DFT results

formula, symmetry, case, theory, remark, result
film of I4/mcm W₂B (101) on I4̄2m Cu₂HgSiTe₄ (110), -, -, r2SCAN+rVV10, -, minimum distance across the interface d_min 2.01 Å; interfacial dipole energy -0.41 eV
Ag3 Cl7 Np1, "Cm, #8", -, r2SCAN+rVV10 shifted to the HSE06 gap, -, calculated absorption onset energy minus bandgap 0.15 eV; photon energy at which the direct absorption coefficient reaches 10 μm⁻¹ 4.19 eV; α_direct at λ = 589 nm 0.00 per μm; η_max of an ideal 0.5 μm thick solar cell (direct transitions only) 14.2 %
SrIr2Al9, P6/mmm, -, r2SCAN, -, stiffness matrix element C11 176 GPa; stiffness matrix element C12 79.3 GPa; stiffness matrix element C13 45.1 GPa; stiffness matrix element C33 157 GPa; stiffness matrix element C44 64.8 GPa
CuPd (110)/LaAlO₃ (101̄4), -, -, r2SCAN+rVV10, this method failed a lab check: a work of adhesion's change between two substrates, separation work 1.43 J/m^2; Wad (capped at 2γ_metal) 1.43 J/m^2; angle of contact 106 °
Mg1 S1 Se1 Zn1, "R3m, #160", -, r2SCAN, -, frequency of the most intense Raman mode 73 cm^-1; Raman peak area percent (strongest line) 80; Raman scattering efficiency of the most intense mode 73 ×10⁻⁹ per cm per sr; spectrally integrated Raman efficiency (all bands) 90 ×10⁻⁹ per cm per sr; average high-frequency dielectric constant ε∞ 4.94
Pd1 Sn1 Ti1, "P6₃/mmc, #194", -, r2SCAN, -, Vzz at the Ti nucleus -4.32 ×10²¹ V/m²; asymmetry parameter η of the Ti EFG tensor 0.11; magnitude of CQ(Ti) 25.8 MHz; highest nuclear quadrupole resonance frequency of titanium 5.53 MHz; Vzz at the Pd nucleus 1.88 ×10²¹ V/m²; asymmetry parameter η of the Pd EFG tensor 0.01
Si2 Ti1, "P6₄22, #181", -, r2SCAN, -, mean density of states in a window of roughly ±0.2 eV centred on EF 0.368 states/eV per atom
Cl4 Ga1 Hg1, "P1̄, #2", -, HSE06+D3(BJ), -, lowest ω_opt(Γ) (< 0 if imaginary) 26.70 cm^-1
CuScSnTe3, Pnma, -, r2SCAN+rVV10, -, volume per atom 26.4 Å³/atom
Si₂N₂O glass, -, Si on the N site, HSE06, this method missed its lab check in oxides; a learned potential made the glass; only 3 of 6 sites gave a value; often inside a band, "standard deviation over sites of the vertical charge transition level above the VBM, charge +1 to +2 0.27 eV"
As4 Cl2 Cu2 S3, "P2₁/m, #11", -, HSE06, -, calculated E_gap 2.59 eV
ZnSnSbP, Cc, electrons, HSE06 + SOC, -, maximum S²σ/τ at 300 K for abs(S) ≥ 100 μV/K 7.2 ×10¹⁰ W/(m K² s); maximum S²σ/τ at 600 K for abs(S) ≥ 100 μV/K 52 ×10¹⁰ W/(m K² s)